Calculated properties

[PET-OMAD-S+D3(BJ) (machine-learned potential)] Bi7SbSe12 (Pm): bulk modulus = 49 GPa
[r²SCAN+U+rVV10 shifted to the HSE06 gap] Tl4Mn3Cl10 (I4/mmm): n⊥c (λ = 589 nm) = 2.02, c-axis refractive index at 589 nm = 2.03
[r²SCAN+U] Mn4OF6 (P6_3mc): computed energy gap of the non-polar reference = 1.98 eV
[r²SCAN] ThWB4 (Cmmm): bulk modulus = 235 GPa
[r²SCAN+U] CoCrF6 (P-1): RMS atomic displacement (F, a axis, 298 K) = 0.100 Å, square root of the b-axis mean-square displacement of F at 298 K = 0.099 Å, rms displacement of F along c at 298 K = 0.102 Å
[LDA] RbK2Cu3P2 (R-3m), +1.5% uniaxial deformation along [11-20] (remark: doubtful): harmonic average of the effective mass of holes over crystal directions = 0.863 m_0
[r²SCAN with HSE06 band edges] MgZn2Se3 (Cc), Se on Zn's site, site 4a at 0.0 0.42 0.0: PL band width W(300 K) for hole capture by the -1 state = 0.49 eV
[r²SCAN+U] Mg2FeO2(BO3) (Pbam): mean atoms-in-molecules (AIM) basin volume for Mg = 4.5 Å^3, mean atoms-in-molecules (AIM) basin volume for Fe = 7.7 Å^3, mean atoms-in-molecules (AIM) basin volume for B = 1.5 Å^3, mean atoms-in-molecules (AIM) basin volume for O = 13.5 Å^3
[r²SCAN+U+rVV10] KAgCrCl6 (C2): E_hull = 59 meV/atom, mass density = 2.86 g/cm³
[r²SCAN+rVV10 and r²SCAN] Ba2Sr2P2O (I4/mmm): mean longitudinal optical phonon energy = 30 meV
[r²SCAN+rVV10] K2PaNp2Se6 (C2/m): magnetic moment per atom = 0.00 μB/atom
[r²SCAN] Co2Sb3 (R-3c): magnetic moment per atom = 0.14 μB/atom
[r²SCAN] B-V2O5 (C2/c), V 2p core level, reference: vanadium, in space group 229: core-level-to-VBM binding energy difference = 514.67 eV, core-level shift = 2.57 eV, core-level binding energy shift due to initial-state effects = 1.30 eV, final-state contribution to the core-level shift = 1.27 eV
[r²SCAN+rVV10] Na3Li(SO4)2·6H2O (R3c): elastic modulus C33 = 62.3 GPa, elastic modulus C44 = 15.3 GPa, elastic modulus C66 = 17.6 GPa
[GGA-PBEsol] KAg2BiCl6 (R-3) (remark: doubtful): harmonic average of the effective mass of holes over crystal directions = 3.268 m_0
[r²SCAN] Hf4MoS (C2/m): volume-specific absorption cross-section σ_abs/V of a small sphere in H₂O (400–700 nm) = 12 μm²/μm³, volume-specific absorption cross-section σ_abs/V of a small sphere in H₂O (700–1350 nm) = 4.2 μm²/μm³
[r²SCAN] AgAu2Zn (Cmmm): number of 4d electrons per silver atom in filled states = 9.9, EF-referenced center of mass of the occupied Ag 4d partial DOS = -4.88 eV, number of 5d electrons per gold atom in filled states = 9.8, EF-referenced center of mass of the occupied Au 5d partial DOS = -4.68 eV, number of 3d electrons per zinc atom in filled states = 10, EF-referenced center of mass of the occupied Zn 3d partial DOS = -7.70 eV
[r²SCAN] Sr2PdCu3Ga4 (P-4m2): bulk resistivity times mean free path along the axis where the product is largest = 23.4 ×10⁻¹⁶ Ω m²
[r²SCAN] La2Ru3Sn5 (Ibam): mean atoms-in-molecules (AIM) basin volume for La = 22.5 Å^3, mean atoms-in-molecules (AIM) basin volume for Ru = 22.0 Å^3, mean atoms-in-molecules (AIM) basin volume for Sn = 22.8 Å^3
[HSE06] Ag3Ga2BiSe6 (C2/m) (remark: doubtful: it includes the strain energy of another functional's geometry): heat of formation = -0.35 eV/atom
[r²SCAN+rVV10] TmTl (110) deposited on Dy2O3 (110) (remark: this method failed a lab check: work of separation): interfacial work of separation = 2.16 J/m2
[r²SCAN+rVV10 shifted to the HSE06 gap] C4H6N2O (C2/c): refractive index n (λ → ∞) = 1.67, high-frequency dielectric constant = 2.80, refractive index at 589 nm = 1.70, long-wavelength birefringence = 0.119, birefringence at 589 nm = 0.129, reciprocal dispersive power = 39
[r²SCAN+rVV10] amorphous Si34Se66 (remark: a learned potential made the glass; this method failed its lab check; its conductivities tend to be low): κ at 300 K in the Allen-Feldman model = 0.172 W m⁻¹ K⁻¹, thermal diffusivity coefficient at 300 K = 0.149 mm²/s
[r²SCAN+rVV10] La2Se3 (P2_1/m): vibrational Helmholtz energy A_vib at 50 K = 21 meV/atom, vibrational Helmholtz energy A_vib at 100 K = 16 meV/atom, vibrational Helmholtz energy A_vib at 200 K = -10 meV/atom, vibrational Helmholtz energy A_vib at 298 K = -47 meV/atom, vibrational Helmholtz energy A_vib at 600 K = -205 meV/atom, vibrational Helmholtz energy A_vib at 1000 K = -474 meV/atom